Simulation summary

Pt5CuZn6 (Cmmm) / r2SCAN / unscreened plasma energy of free electrons: 6.87 eV / least unscreened plasma energy over polarisations: 6.03 eV / lowest plasmon: 14.84 eV / plasmonic quality −ε1/ε2 at 633 nm: 0.62 / sunlight absorbed by an opaque piece: 32 % / daylight through a 10 nm film: 34 %